{"formula": "K6HgO2", "sg": "P-31m", "xc": "r2SCAN+rVV10", "energy above the hull (EAH) [meV/atom]": 74, "E_coh per atom [eV atom⁻¹]": 2.12, "total DOS at the Fermi energy [per eV per atom]": 0.36, "bare Sommerfeld coefficient [mJ/(mol K²)]": 7.56, "volumetric mass density [g/cm3]": 2.43, "ΔE_f with SOC [eV atom⁻¹]": -0.801}
{"formula": "1T-VS2", "case": "+1.2% strain applied along the [11-20] axis", "xc": "PBEsol+DMFT", "Sommerfeld parameter γ [mJ/(mol K²)]": 10.704}
{"formula": "Sc3MgNi2", "sg": "P4/mmm", "xc": "r²SCAN", "energy above the hull (EAH) [meV/atom]": 7, "E_coh per atom [eV atom⁻¹]": 4.18, "total DOS at the Fermi energy [per eV per atom]": 0.63, "bare Sommerfeld coefficient [mJ/(mol K²)]": 8.94, "volumetric mass density [g/cm3]": 4.17}